First-principles data

Crystal; Space group; Method; Spin polarisation of current [%]
trigonal Ce₂AgO₂S₂; P3̄m1; DFT (r2SCAN); 100
monoclinic Cu₂SbF₈; C2/m; r2SCAN+U; -100
monoclinic EuY₂Te₄; P2/m; r2SCAN+rVV10; 92
monoclinic Ag₅Cr₂Cl₁₂; C2/m; r2SCAN+U; 1